compound  space group  system  functional  remark  result  lab value
orthorhombic MgAlB4 (magnesium aluminum boride)  Immm  -  r²SCAN  -  Im ε_inter at ħω = 3 eV 4.4; Im ε_inter at ħω = 5 eV 7.1  -
6H-perovskite Ba4Sb2O9  P63/mmc  -  r2SCAN shifted to the HSE06 gap  -  refractive index at 589 nm (E ⊥ c) 1.88; real part of the refractive index for E ∥ c at 589 nm 1.89  -
Cu2CdSnS4  I-4  (213) surface  r2SCAN+rVV10  may be polar  surface energy 0.7 J/m2  -
Ba3B6O11F2  P21  -  r²SCAN  -  electron band mass 0.72 m0  -
monoclinic SrCa5Te6 (strontium calcium telluride)  C2/m  -  HSE  -  wavenumber of the lowest-lying optical phonon at the Brillouin zone centre (negative if imaginary) 70.77 cm⁻¹  -
CeAgH2Br8  P-1  -  r2SCAN+rVV10  -  H–Br nearest-neighbor distance 1.45 angstrom; Ag–Br nearest-neighbor distance 2.64 angstrom; Ce–Br nearest-neighbor distance 2.74 angstrom  -
orthorhombic Gd5Y3O12 (gadolinium yttrium oxide)  I212121  300 K  r²SCAN  -  heat-carrier mean free path (median) 140 nm; median vg (heat carriers) 2.9 km s⁻¹; median relaxation time τ of the heat carriers 42 ps  -
orthorhombic YAuSnS3 (yttrium gold tin sulfide)  Pnma  -  r²SCAN  -  energy above hull (E_hull) 26 meV per atom; E_coh per atom 4.46 eV atom⁻¹; crystal density 5.75 g/cc; ΔEf with SOC -1.176 eV atom⁻¹  -
monoclinic ZrO2  -  Ge_{Zr}-v_{Zr} complex  HSE  the host may rearrange around Ge_Zr–v_Zr(-2)  metastable (1−/2−) defect level above the top of the valence band 1.76 eV; metastable (1−/2−) defect level below the bottom of the conduction band 3.45 eV; metastable (2−/3−) defect level above the top of the valence band 2.35 eV; metastable (2−/3−) defect level below the bottom of the conduction band 2.86 eV  -
orthorhombic BaCrO4 (barium chromium oxide)  Pnma  -  r2SCAN+rVV10  -  enthalpy of formation -2.6 eV atom⁻¹  formation enthalpy -1446 kJ/mol, or -2.4978 eV/atom (298 K)
monoclinic Ba2CaCu3F14 (barium calcium copper fluoride)  C2/c  -  r²SCAN  -  mean Ba Bader volume 23.2 Å^3; mean Ca Bader volume 11.3 Å^3; mean Cu Bader volume 7.4 Å^3; mean F Bader volume 13.1 Å^3  -
tetragonal WFe3Si2 (tungsten iron silicide)  P4/mmm  uniaxially strained by -0.75% along [100]  WC  -  electronic DOS in a window of about ±0.2 eV centered on the Fermi energy 0.558 states/eV per atom  -